{"compound": "powellite (CaMoO4)", "method": "r²SCAN", "unit cell volume (Z = 4) [Å³]": 311.0}
{"compound": "tetragonal Ti4Ni4Zn2Ge5", "space_group": "I-4", "method": "HSE", "unit cell volume [Å³]": 455.4, "number of formula units Z": 2}
{"compound": "Ta3NbNi4Pt4", "space_group": "Pmm2", "method": "GGA-PBEsol", "unit cell volume [Å³]": 170.8, "number of formula units Z": 1, "volume per atom [Å³]": 14.24}
{"compound": "orthorhombic NiTiF8", "space_group": "Pmmn", "method": "r2SCAN+rVV10", "unit cell volume [Å³]": 228.2, "number of formula units Z": 2}
{"compound": "AgAuGa2Se4", "space_group": "C2", "method": "r²SCAN", "unit cell volume [Å³]": 394.7, "number of formula units Z": 2}
{"compound": "Ba8Sr7Bi8MgIn8O48", "space_group": "P1", "method": "B3LYP", "unit cell volume [Å³]": 1203, "number of formula units Z": 1}
{"compound": "tetragonal VTl2F4", "space_group": "I4/mmm", "method": "GGA-PBEsol", "unit cell volume (Z = 2) [Å³]": 234.2}
{"compound": "monoclinic SnGe2SiS8", "space_group": "P2", "method": "PET-OMat-S (machine-learned potential)", "unit cell volume (12 atoms) [Å³]": 314.7}
{"compound": "cubic Pd2CuSb", "space_group": "Fm-3m", "method": "r²SCAN", "unit cell volume [Å³]": 251.8, "number of formula units Z": 4}
{"compound": "NaAlSSe", "space_group": "R3m", "method": "PET-OMAD-S (machine-learned potential)", "unit cell volume (hexagonal axes, 12 atoms) [Å³]": 231.0}
{"compound": "tetragonal Cs2KRbS2", "space_group": "P-4m2", "method": "HISS", "unit cell volume [Å³]": 245.0, "number of formula units Z": 1}
{"compound": "triclinic Cu3Ta2O8", "space_group": "P-1", "method": "SevenNet-0 (machine-learned potential)", "remark": "not the ground state", "unit cell volume (Z = 1) [Å³]": 158.3}